1. tetragonal AgCuZnSiTe₄ (space group I-4, no. 82): HISS Debye temperature from elastic wave velocities 219.5 K
2. monoclinic Li₂HgGeS₂Te₂ (space group C2, no. 5): r²SCAN Debye temperature from elastic wave velocities 202.5 K
3. rhombohedral BaSrSbI (space group R3m, no. 160): PBEsol Debye temperature from elastic wave velocities 159.1 K
4. monoclinic MgGa₂Se₂S₂ (space group C2, no. 5): PBEsol Debye temperature from elastic wave velocities 261.9 K
5. Cd3HgZn2Te6 (space group P3m1): PBEsol Debye temperature from elastic wave velocities 170.1 K
6. orthorhombic Ba₂CoAuN₂ (space group Pmmm, no. 47): MACE-MPA-0 (machine-learned potential) Debye temperature from elastic wave velocities 218.1 K
7. orthorhombic Bi₂OTe₂ (space group Cmc2₁, no. 36): PBEsol Debye temperature from elastic wave velocities 148.3 K
8. Ti3CuB4 (space group Pmmm): PBEsol Debye temperature from elastic wave velocities 899.6 K
9. NbVCu8 (space group Cmmm): PBEsol Debye temperature from elastic wave velocities 382.1 K
10. RbKNaSb (space group P63mc): LDA Debye temperature from elastic wave velocities 183.3 K
11. anti-CdI2-type CW₂: HSE06 Debye temperature from elastic wave velocities 468.5 K [experiment: CW2 (phase not stated): Debye temperature = 330 K]
12. Ta4Ru3RhGa2Al2 (space group Imm2): r²SCAN Debye temperature from elastic wave velocities 318.1 K
13. Ca2PdH4 (space group I4/mmm): vdW-DF-cx Debye temperature from elastic wave velocities 421.6 K
14. trigonal CaBeNH (space group P3m1, no. 156): r²SCAN Debye temperature from elastic wave velocities 654.1 K
15. LaYSi2O7 (space group C2): MACE-MPA-0 (machine-learned potential) Debye temperature from elastic wave velocities 458.6 K
16. orthorhombic Nb₃AlN (space group Cmcm, no. 63), at the lattice parameters of Nb₃GaN: r²SCAN Debye temperature from elastic wave velocities 510.0 K
17. cubic ordered Mg₀.₅Zn₀.₅Zr₃O (space group Fm-3m, no. 225): MACE-MPA-0 (machine-learned potential) Debye temperature from elastic wave velocities 379.6 K
18. rhombohedral MgMoN₂ (space group R-3m, no. 166), at the lattice parameters of MgTiN₂: PBEsol Debye temperature from elastic wave velocities 764.5 K
19. rhombohedral LaAgGa₂ (space group R-3m, no. 166): PBEsol Debye temperature from elastic wave velocities 260.6 K
20. orthorhombic CrAl₂Ga₂ (space group Fmmm, no. 69): LDA Debye temperature from elastic wave velocities 510.1 K
21. monoclinic Li₃Au₃H₄F₂ (space group Cm, no. 8): PBEsol Debye temperature from elastic wave velocities 210.6 K
22. orthorhombic CsPbBr₃: PBEsol Debye temperature from elastic wave velocities 117.8 K
23. monoclinic GaAl₃PN₃ (space group Pm, no. 6): PET-OMAD-S (machine-learned potential) Debye temperature from elastic wave velocities 645.4 K
24. orthorhombic Al₃PAs₂ (space group Imm2, no. 44): PET-OMat-S (machine-learned potential) Debye temperature from elastic wave velocities 420.4 K
25. rhombohedral ordered PbS₀.₅Te₀.₅ (space group R-3m, no. 166): PBEsol Debye temperature from elastic wave velocities 203.7 K
26. trigonal BAl₃SbAs₃ (space group P3m1, no. 156): r²SCAN Debye temperature from elastic wave velocities 363.1 K
27. Y2In2GaN5 (space group R-3m): HISS Debye temperature from elastic wave velocities 453.5 K